DFT results

r2SCAN run on N3OSc4 in Pm-3m finished: spectral width of the transparent region above the lowest plasmon frequency = 0.77 eV, hyperbolic bandwidth = 0.00 eV, chroma √(a*² + b*²) = 29, L* colour parameter = 33, red–green coordinate a* = -3, CIELAB b* = -29